Calculated properties

BaMgB2O5 (space group P21/c)
functional: HSE
calculated energy band gap: 6.46 eV

tetragonal Sc2HfAlC (space group P4/mmm, #123)
functional: r²SCAN
calculated energy band gap: 0.00 eV

HfNbS4 (space group P-3m1), +2.4% uniaxial strain along [1-100], other dimensions held
functional: r2SCAN+rVV10
D(E) averaged from about 0.4 eV below to about 0.4 eV above EF: 0.355 states/eV per atom
energy relative to the unstrained structure: 5.666 meV/atom
σ (uniaxial, tension positive): 3.578 GPa

Fe5MnPd4 (space group Cmmm)
functional: MACE-MPA-0 (machine-learned potential)
bulk modulus K: 148 GPa

tetragonal NaYTe4O10 (space group P42/nbc, #133)
functional: r²SCAN
main component Vzz of the EFG tensor at Na: 1.43 ×10²¹ V/m²
asymmetry parameter of the electric field gradient at Na: 0.00
abs(CQ) for Na: 3.61 MHz
highest Na NQR frequency: 1.80 MHz
main component Vzz of the EFG tensor at Y: 2.74 ×10²¹ V/m²
asymmetry parameter of the electric field gradient at Y: 0.22

monoclinic Pr3Pt8Ga3 (space group C2/m, #12)
functional: r2SCAN with the coupling to phonons
r2SCAN Sommerfeld coefficient: 15.64 mJ/(mol K²)

tetragonal Mg4MoZn5Sn6As16 (space group P-4, #81)
functional: r2SCAN+rVV10
crystallographic density Dx: 4.95 g cm⁻³
E_coh: 3.10 eV per atom

orthorhombic V12CoGe3 (space group Pmmm, #47)
functional: r²SCAN
atomic volume: 13.0 Å³ per atom